Calculated properties

| Crystal | Symmetry | System | Functional | Result | measured |
|---|---|---|---|---|---|
| InSbS3 | Pnma, #62 | neutral vacant sulfur site, S-rich growth conditions, 4c site at fractional coordinates (0.31, 0.25, 0.21) | r2SCAN+rVV10 | unrelaxed defect formation energy 2.32 eV; change in total magnetic moment 0.0 μB | - |
| Eu2CuH6 | P-3m1, #164 | - | r²SCAN | magnetization M 1.48 μ_B/atom | - |
| Fe4Pt | I4/m, #87 | - | r²SCAN | plasma frequency anisotropy ω_p,mid/ω_p,max along the principal axes 1; solar absorptance α_s (flat surface) 35 %; visible light transmission (VLT) at 10 nm film thickness 25 %; −ε′/ε″ (300 nm) 0.522; reflectance at 300 nm 56 %; difference in reflectivity between polarization directions at a wavelength of 300 nm 1 points | - |
| ZrIrCoAl | F-43m, #216 | - | LDA | volume per atom 14.4 A^3/atom | - |
| CsCl-type HfCo | - | - | r²SCAN | calculated fundamental gap including spin–orbit effects 0.00 eV | - |
| SrP | P-62m | - | r2SCAN+rVV10 and r2SCAN | largest thickness-shear coupling k² 0.4 %; maximum effective transverse piezoelectric stress constant of a clamped thin film 0.14 C/m²; largest energy harvesting figure of merit e_31,f²/ε 0.2 GPa | - |
| Tl2Ag2PuSe4 | C2/m | - | r2SCAN+rVV10 | calculated lowest direct bandgap 0.57 eV | - |
| Heusler-type Mn3Si | - | - | r²SCAN | spin moment of manganese 3.09 μB | ordered moment 0.19 μB (DO3, for Mn, A,C site) |
| cubic double perovskite Ba2BiSbO6 | - | (100) slab | r²SCAN | γ_surf 0.90 J/m² | - |
| SrPdIn2 | Cmcm, #63 | - | r²SCAN | average linear thermal expansion coefficient at 300 K 18.0 ppm/°C; fully quasi-harmonic thermal expansion coefficient at 300 K 20.0 ppm/°C; electronic contribution to the thermal expansion coefficient 0.1 ppm/°C; mode-averaged Grüneisen parameter ⟨γ⟩ at T = 300 K 1.54; rate of pressure rise with temperature at constant volume at 300 K 2.5 MPa/K; zero-point volume expansion 0.39 % of volume | - |
| Y3Pd3Al | Cmcm, #63 | - | r²SCAN | density of states at the Fermi level 0.53 per eV per atom | - |
| HfTiNbN3 | I4mm, #107 | - | r²SCAN | cell parameter a 3.113 Å; c lattice constant 13.30 Å; volumetric mass density 9.305 g/cm³; ⟨d_NN⟩ 2.136 Å; average distance from Hf to its 6 nearest neighbors 2.196 Å | - |